First-principles data

Ti6Al2N [P-3m1, trigonal] by r²SCAN → number of interstitial electrons per formula unit 0.04
Na2PuGeS4 [P2/m] by r2SCAN shifted to the HSE06 gap → refractive index at 589 nm normal to the bc plane 2.43, n (E ∥ c, λ = 589 nm) 2.61, real part of the refractive index for E ∥ b at 589 nm 2.71
CaAuScTe3 [P21/m] by r2SCAN shifted to the HSE06 gap + SOC → static index of refraction (electronic only) 3.55, ion-clamped dielectric constant 12.6, refractive index at 589 nm 3.98, long-wavelength Δn 0.685, Δn(589 nm) 0.325, direct absorption edge (α = 1 μm⁻¹) 0.54 eV
Ir4SeS3F4 [R3m, rhombohedral] by HSE06+D3 → mass density 8.606 g/cm3, avg. NN distance r_NN 2.257 Å, lattice constant a 6.729 Å, c lattice constant 15.06 Å, average bond length from S to its 3 closest atoms 2.243 Å, average bond length from Se to its 3 closest atoms 2.356 Å
scandium orthovanadate [Cmcm, orthorhombic], n-type conduction by r2SCAN + SOC → maximum power factor divided by relaxation time at 300 K with a Seebeck coefficient magnitude of at least 100 μV/K 5.1 ×10¹⁰ W/(m K² s)
CsKNpF6 [P-31c, trigonal] by r2SCAN+U → local magnetic moment on Np 2.58 μB
CsKTl2Te2 [P-3m1] by r2SCAN+rVV10 shifted to the HSE06 gap → refractive index at 589 nm (E ⊥ c) 3.47, n (E ∥ c, λ = 589 nm) 3.22
Nb on BAs(001) by r2SCAN with HSE06 band edges (remark: this method failed a lab check: a barrier's change between two contacts on one III–V crystal; this method failed a lab check: a barrier's change between two nitrides or other such compounds on Si or Ge) → E_c − E_F at the interface 0.811 eV, E_F − E_v at the interface 0.949 eV